DFT results

| crystal | symmetry | functional | result | measured |
|---|---|---|---|---|
| Rh3Be5 | I4/mmm | PBE | theoretical density 7.19 g/cm³; energy relative to the most stable decomposition products -4 meV per atom; cohesive energy of the solid 5.01 eV per atom; density of states at the Fermi energy 0.21 per eV per atom | - |
| LiScSiO4 | I-4 | r2SCAN | theoretical density 2.85 g/cm³; cohesive energy of the solid 6.12 eV per atom | - |
| NaCuPdBr6 | R3 | r2SCAN+rVV10 | theoretical density 4.89 g/cm³; energy relative to the most stable decomposition products 52 meV per atom; cohesive energy of the solid 2.70 eV per atom | - |
| Cs2NiSb2 | Pnma | r2SCAN | theoretical density 4.68 g/cm³; energy relative to the most stable decomposition products 63 meV per atom; cohesive energy of the solid 2.65 eV per atom | - |
| NaMnHO | I2_12_12_1 | r2SCAN | theoretical density 3.03 g/cm³; energy relative to the most stable decomposition products 67 meV per atom; cohesive energy of the solid 3.43 eV per atom | - |
| LaMnNi4 | Cmmm | r2SCAN | theoretical density 8.03 g/cm³; energy relative to the most stable decomposition products 19 meV per atom; cohesive energy of the solid 4.55 eV per atom; density of states at the Fermi energy 0.63 per eV per atom | - |
| ScRu2Si2 | P4/nmm | r2SCAN | theoretical density 6.39 g/cm³; energy relative to the most stable decomposition products 149 meV per atom; cohesive energy of the solid 5.92 eV per atom; density of states at the Fermi energy 0.59 per eV per atom | - |
| Fe3NiB2 | Fmm2 | r2SCAN | theoretical density 7.62 g/cm³; energy relative to the most stable decomposition products 21 meV per atom; cohesive energy of the solid 5.41 eV per atom; density of states at the Fermi energy 0.36 per eV per atom | - |
| RbBiTe2 | R-3m | PBE | theoretical density 5.71 g/cm³; energy relative to the most stable decomposition products -52 meV per atom; cohesive energy of the solid 2.65 eV per atom | - |
| vanadium pentoxide (V2O5) | Fdd2 | r2SCAN | theoretical density 2.37 g/cm³; cohesive energy of the solid 5.79 eV per atom | V2O5 (Pmmn): cohesive energy = 5.56 eV per atom; V2O5 (rhombic, Pmmn): density = 3.357 g/cm³ (291 K) |
| orthorhombic Ni4B3 | - | r2SCAN | theoretical density 7.72 g/cm³; energy relative to the most stable decomposition products -19 meV per atom; cohesive energy of the solid 5.59 eV per atom; density of states at the Fermi energy 0.39 per eV per atom | density = 7.55 g/cm³ (o-Ni4B3, orthorhombic) |
| V5SnB2 | I4/mcm | r2SCAN | theoretical density 6.60 g/cm³; cohesive energy of the solid 5.30 eV per atom; density of states at the Fermi energy 0.55 per eV per atom | - |
| ordered Zr0.5Ti0.5Cl3 | C2 | r2SCAN+rVV10 | theoretical density 2.99 g/cm³; energy relative to the most stable decomposition products -22 meV per atom; cohesive energy of the solid 4.43 eV per atom | - |
| K4Li3As7Te7O42 | P3 | r2SCAN+rVV10 | theoretical density 4.32 g/cm³; cohesive energy of the solid 4.07 eV per atom | - |
| KSi2O3N | Ama2 | PBE | theoretical density 2.65 g/cm³; energy relative to the most stable decomposition products 10 meV per atom; cohesive energy of the solid 5.70 eV per atom | - |
| U3Pt3Sb4 | I-43d | PBE | theoretical density 12.76 g/cm³; energy relative to the most stable decomposition products -79 meV per atom; cohesive energy of the solid 5.22 eV per atom; density of states at the Fermi energy 1.55 per eV per atom | - |